When magnesium aluminum oxide spinel is calculated with rigid-ion Morse (force field), the cell volume (Z = 8) is 525.9 Å³ and the volume per atom is 9.391 Å³.
We ran r²SCAN+rVV10 on monoclinic Ni₃Ca₂O₆ (space group No. 12) and found that its volume of the conventional unit cell (Z = 2) is 239.6 Å³ and its volume per atom is 10.89 Å³.
When orthorhombic CuMnAsS (space group No. 63) is calculated with r2SCAN, the volume of the conventional unit cell is 311.2 Å³, the number of formula units Z is 4 and the volume per atom is 19.45 Å³.
When cubic RhNb₃ (space group No. 225) is calculated with MS0, the unit cell volume (Z = 4) is 264.6 Å³ and the volume per atom is 16.54 Å³.
We ran r2SCAN on HgGa2Te2Se2 (space group P1) and found that its unit cell volume (7 atoms) is 206.4 Å³.
When orthorhombic Co₂CaSiGe (space group No. 42) is calculated with SevenNet-l3i5 (machine-learned potential), the unit-cell volume (Z = 4) is 312.7 Å³.
When hexagonal Mo₃Cs₂As₃ (space group No. 187) is calculated with r²SCAN+rVV10, the volume of the unit cell is 444.3 Å³ and the number of formula units Z is 2.
We ran Tersoff (force field) on Ge2Si (space group P-3m1) and found that its conventional cell volume is 130.2 Å³, its number of formula units Z is 2 and its volume per atom is 21.71 Å³.
We ran r2SCAN on monoclinic AlRe₅HfLu₂ (space group No. 12) and found that its volume of the unit cell is 632.9 Å³, its number of atoms in the cell is 36 and its volume per atom is 17.58 Å³.
When Cs3NpO2Cl4 (space group C2/c) is calculated with r²SCAN+U, the cell volume (Z = 4) is 1306 Å³.
We ran r²SCAN+rVV10 on orthorhombic WUBaO₇ (space group No. 63) and found that its cell volume (Z = 4) is 552.8 Å³.
When orthorhombic SiC (silicon carbide) (space group No. 39) is calculated with r2SCAN, the unit cell volume is 264.0 Å³ and the number of atoms in the cell is 24.